{"compound": "AgCdInS3", "space_group": "#8", "system": "negative charge carriers (e⁻)", "method": "r2SCAN+SOC", "remark": "The undoped crystal's own electrons and holes change the coefficient by 10 μV/K or more up to 10¹⁸ per cm³ at 900 K, and the second set's often at heavier doping and lower temperature too. Those values hang on the gap, and on giving electrons and holes the same relaxation time. r2SCAN usually makes a gap too narrow. HSE06 gives these bands a gap of 1.25 eV", "thermopower at 600 K for a doping level of 1e+18 cm⁻³ [μV K⁻¹]": -334, "thermopower at 600 K for a doping level of 1e+19 cm⁻³ [μV K⁻¹]": -159, "thermopower at 600 K for a doping level of 1e+20 cm⁻³ [μV K⁻¹]": -53}
{"compound": "Co3Ni", "space_group": "I4/mmm", "method": "PBEsol+DMFT at 600 K with a fixed double counting", "DMFT magnetic-ion character of the band-edge states (lesser of the two edge values, 0 if there is no gap or a broad band defines it) [%]": 0.00}
{"compound": "K2CdSnS4", "space_group": "#82", "method": "r2SCAN+D3(BJ)-ATM", "lowest Γ-point phonon frequency excluding acoustic modes (imaginary reported as negative) [cm^-1]": 57.26, "average high-frequency dielectric constant": 4.247, "long-wavelength refractive index n∞ averaged over polarisation directions": 2.061, "birefringence Δn (ne − no)": -0.102}
{"compound": "VNi2Pt2", "space_group": "#15", "method": "DFT (r2SCAN)", "abs(CQ) for Ni [MHz]": 11.1, "highest ν_NQR(Ni) [MHz]": 5.64}
{"compound": "CdZn2Sn3N6", "space_group": "#7", "method": "r2SCAN+rVV10", "bulk modulus [GPa]": 148}
{"compound": "EuBi2O4Br(114)", "space_group": "#123", "system": "terminated by BiO2 over EuBr", "method": "DFT (r2SCAN)", "surface energy γ [J/m2]": 0.7}
{"compound": "MgGaBi2", "space_group": "#123", "method": "r2SCAN+rVV10", "E_form [eV/atom]": 0.1}
{"compound": "NiIr8", "space_group": "I4/mmm", "method": "DFT (r2SCAN)", "phonon energy at which the cumulative resistivity at 77 K reaches 50% of its total [meV]": 17}
{"compound": "amorphous Te0.33S0.26Se0.26As0.15", "method": "r2SCAN with HSE06's shift", "remark": "a learned potential made the glass", "refractive index at a wavelength of 1550 nm": 3.595}
{"compound": "CsFe2Cl6", "space_group": "C2", "method": "r2SCAN+U+rVV10", "electron effective mass mn* (density of states) [m_0]": 9.9, "effective density of states in the conduction band at 300 K [per cm³]": 7.8e+20, "energy difference from the first conduction band to the next with the same spin [eV]": 0.00, "effective hole mass [m_0]": 19, "valence-band density-of-states effective mass [m_0]": 11, "effective valence band density of states (300 K) [per cm³]": 8.6e+20}
{"compound": "4H-SiC covered by amorphous Sc0.9Ti0.1O1.55", "method": "dielectric-dependent PBE0", "remark": "a learned potential made the glass", "computed electronic band gap of the insulating layer [eV]": 5.87}
{"compound": "chalcopyrite cadmium silicon arsenide", "space_group": "#122", "method": "hybrid DFT (HSE06)", "computed direct band gap [eV]": 1.424, "experiment": "band gap 1.55 eV (chalcopyrite, 298 K, direct)"}